MoV6 (R-3, no. 148)
functional: r²SCAN
magnetic moment: 0.00 μB/formula unit

Fe2P2O7 (C2/m, no. 12)
functional: LDA
remark: other calculations of this phase find no net moment
magnetic moment: 8.00 μB/formula unit

ThPbI6 (P-31c, no. 163)
functional: r²SCAN
magnetic moment: 0.00 μB/formula unit

CoCa3O4F (I4/mcm, no. 140)
functional: PBE+U
magnetic moment: 0.00 μB/formula unit